Calculated properties

* ScZrPt2 in P-3m1: PBEsol conventional cell volume (Z = 3) 214.4 Å³
* KLaBr4 (potassium lanthanum bromide) in P4/mmm, #123: LAK cell volume V 207.9 Å³, number of formula units Z 1
* CoAuSn8 intermetallic in C222, #21: PBEsol cell volume 463.3 Å³, number of formula units Z 2
* MgCd3TeSe3 in R3m, #160: PBEsol unit-cell volume (hexagonal axes, 24 atoms) 700.5 Å³, volume per atom 29.19 Å³
* SiC in Cmc21: r2SCAN conventional cell volume 591.4 Å³, number of formula units Z 28
* Sc3SbBi2 in P-3m1, #164: LDA cell volume V 148.5 Å³, number of formula units Z 1
* GeSi3 in C2/m, #12: Tersoff (force field) unit cell volume 330.2 Å³, number of formula units Z 4
* NbRhGe (niobium rhodium germanide) in F-43m, #216: HSEsol unit cell volume (12 atoms) 202.7 Å³
* AlGa3SbAs3 in Pm, #6: r2SCAN cell volume V 193.9 Å³, number of formula units Z 1
* Rb5Li8Mg6H8F17 in Amm2, #38: r2SCAN+rVV10 conventional cell volume (88 atoms) 983.8 Å³
* ScAlO3 in R32: PBEsol unit cell volume (hexagonal axes) 301.4 Å³, number of atoms in the cell 30
* CsInTe2 (cesium indium telluride) in I-4m2, #119: WC cell volume V (Z = 2) 311.7 Å³
* In3Al3N2P4 in P3m1: PBEsol cell volume V 231.2 Å³, number of atoms in the cell 12
* CsNaCl2 (cesium sodium chloride) in Cmcm, #63: PBE volume of the conventional unit cell (16 atoms) 517.8 Å³
* MgCd2S3 (magnesium cadmium sulfide) in Pmn21, #31: r2SCAN unit cell volume (12 atoms) 293.4 Å³, volume per atom 24.45 Å³
* BaNiGe2 (barium nickel germanide) in R-3m, #166: MACE-MPA-0 (machine-learned potential) volume of the unit cell (hexagonal axes, Z = 3) 269.7 Å³
* BiGaO3 (bismuth gallium oxide) in Pcca, #54: r2SCAN cell volume (20 atoms) 278.4 Å³, volume per atom 13.92 Å³
* TaCr4NbC6 (tantalum chromium niobium carbide) in Pmmm, #47: PET-OMat-S (machine-learned potential) unit cell volume 116.8 Å³, number of atoms in the cell 12
* NiFe2Se3 (nickel iron selenide) in R-3c, #167: r2SCAN+rVV10 conventional cell volume (hexagonal axes) 616.7 Å³, number of formula units Z 6
* PuB6 in Pm-3m: r2SCAN unit-cell volume 69.58 Å³, number of formula units Z 1, volume per atom 9.940 Å³
* PdAuO2 (palladium gold oxide) in P63/mmc, #194: PBEsol unit cell volume 112.8 Å³, number of formula units Z 2
* In4Sn4Bi3Sb (indium tin bismuth antimonide) in P-43m, #215: PBEsol conventional cell volume (12 atoms) 387.3 Å³
* Zn7FeTa16N32 (zinc iron tantalum nitride) in P1, #1: r2SCAN unit cell volume (56 atoms) 667.5 Å³
* TiGeSi in F222, #22: r2SCAN cell volume 357.3 Å³, number of atoms in the cell 24
* Y3GaO in Cmcm: PBEsol unit cell volume 407.1 Å³, number of atoms in the cell 20
* Ta in Im-3m, #229: PBEsol conventional cell volume (2 atoms) 35.35 Å³
* Mn2FePtNi2 intermetallic in P4mm, #99: PBEsol cell volume V (6 atoms) 74.00 Å³
* orthorhombic SiAs2: PET-OMat-S+D3(BJ) (machine-learned potential) unit cell volume 526.7 Å³, number of atoms in the cell 24, volume per atom 21.94 Å³
* CeAlSi2 in P-3m1: r2SCAN unit cell volume (Z = 2) 166.7 Å³
* Ca2Zn4Al3Sn intermetallic in C222, #21: PBEsol (remark: doubtful: it relaxed to a cell whose proportions differ from the given one's by over 8%) volume of the unit cell (Z = 2) 388.6 Å³, volume per atom 19.43 Å³
* RbSnF3 in R-3: r2SCAN+rVV10 volume of the unit cell (hexagonal axes) 606.9 Å³, number of formula units Z 6
* Mg5NiO6 in C2/m: r2SCAN+U unit cell volume (Z = 2) 222.0 Å³